{"formula": "Ac3Si2S8I", "sg": "C2/c, monoclinic", "case": "Zr_Ac defect, 8f (0.2, 0.38, 0.68)", "xc": "r²SCAN+rVV10 with HSE06 band edges", "zero phonon line (hole capture at charge 0) [eV]": 2.06, "relaxation energy (hole capture at charge 0) [eV]": 0.40, "mean phonon energy (hole capture at charge 0) [meV]": 33, "lower bound on the Huang Rhys factor (hole capture at charge 0)": 12.0, "classical barrier to nonradiative capture (hole capture at charge 0) [eV]": 1.72, "emission peak if radiative (hole capture at charge 0) [eV]": 1.66}
{"formula": "Al4P6S18", "sg": "C2, monoclinic", "case": "V_S defect, crystallographic site 4c, frac. coords. [0.08, 0.02, 0.76]", "xc": "r²SCAN+rVV10 with HSE06 band edges", "remark": "further charges may be stable", "unpaired electrons (charge +1)": 1, "unpaired electrons (charge 0)": 0.00}
{"formula": "TaZrS2Te2", "sg": "P3m1, trigonal", "case": "uniaxially strained by -1.2% along [1-100]", "xc": "WC", "density of states within about 0.2 eV of the Fermi level [states/eV per atom]": 0.592}
{"formula": "Mg2Cs2PAs", "sg": "P4mm, tetragonal", "xc": "DFT (PBEsol)", "remark": "doubtful", "static dielectric constant": 12}